Simulation summary

Crystal	Space group	Case	Method	Remark	Result
tetragonal SnO(001)/orthorhombic K₂PtS₂(011) interface	-	-	r²SCAN+rVV10	-	W_sep 0.269 J/m^2; closest atomic contact across the interface 3.72 Å; interface dipole barrier 0.817 eV
SrNbO3	I4/mcm	-	hybrid DFT (HSE06)	-	electronic DOS in a window of about ±0.4 eV centered on the Fermi energy 0.216 states/eV per atom
Cs3Cu3As2	R-3m	-	r²SCAN+rVV10	-	hole effective mass m_h* in the (001) plane 1.4 mₑ; m_h* (∥ c) 1.1 mₑ
TaAsSe	Immm	on the lattice of TaAsTe	DFT (r2SCAN)	-	nearest-neighbor distance averaged over all atoms 2.718 Å; average distance from the Se site to its 4 nearest neighbors 2.877 Å
Ca2Mg3Rh	R-3m	-	DFT (r2SCAN)	-	spectral reflectance R(λ) at 450 nm 63 %; spectral reflectance R(λ) at 550 nm 61 %; spectral reflectance R(λ) at 633 nm 57 %; spectral reflectance R(λ) at 650 nm 58 %
PbFCl-type HoSF	-	mobile electrons	hybrid DFT (HSE06)	-	max. power factor/τ (T = 300 K) 3.0 ×10¹⁰ W/(m K² s); max. power factor/τ (T = 600 K) 8.4 ×10¹⁰ W/(m K² s); max. power factor/τ (T = 900 K) 15 ×10¹⁰ W/(m K² s)
Ca₂Au₂InGa₃	Cm, No. 8	-	DFT (r2SCAN)	-	small-sphere absorption in water over the 400–700 nm range 13 μm²/μm³; small-sphere absorption in water over the 700–1350 nm range 5.9 μm²/μm³
PrSiP₃	Pna2₁, No. 33	(100) surface, top layer 2 P, then Si, from the bulk band edges	DFT (r2SCAN)	4f levels left out	CBM depth below vacuum 4.2 eV